First-principles data

rhombohedral Zr6AlO [R-3] was studied in r²SCAN, where its bulk modulus K equals 114 GPa.
Within r²SCAN+U+rVV10, Ni(NH3)2Cl2 [C2/m] is found to have a bulk modulus K of 27 GPa.
rhombohedral La3Pt2 [R-3] was studied in r²SCAN, where its bulk modulus K equals 64 GPa.
tetragonal Rh5Zn4In [P4/mmm] was studied in r²SCAN, where its bulk modulus K equals 191 GPa.
Within r²SCAN, Sc3IrCu2Al3 [P-62m] is found to have a bulk modulus K of 113 GPa.
Within r²SCAN, trigonal K2Ga2Sb2O7 [P-3m1] is found to have a bulk modulus K of 49 GPa.
tetragonal ScNbGe [I4/mmm] was studied in r²SCAN, where its bulk modulus K equals 119 GPa.
cubic Ba3Pt4Sn4 [I-43m] was studied in r²SCAN, where its bulk modulus K equals 74 GPa.
monoclinic Ag2ZnMnO4 [P2/m] was studied in r²SCAN+U, where its bulk modulus K equals 147 GPa.
monoclinic LaBr2I [P21/m] was studied in MACE-MPA-0 (machine-learned potential), where its bulk modulus K equals 20 GPa.
monoclinic CaCrO(PO4) [C2/c] was studied in r²SCAN+U, where its bulk modulus K equals 128 GPa.
YAu2Zn3 [P6/mmm] was studied in r²SCAN, where its bulk modulus K equals 113 GPa.
Within r²SCAN, tetragonal Mg4TaPd5 [P4/mmm] is found to have a bulk modulus K of 120 GPa.
cubic PbPtS [P213] was studied in r²SCAN+rVV10, where its bulk modulus K equals 118 GPa.
Within r²SCAN, monoclinic Y2FeC2 [C2/m] is found to have a bulk modulus K of 100 GPa.
Within r²SCAN, ZnGa5O8 [F-43m] is found to have a bulk modulus K of 189 GPa.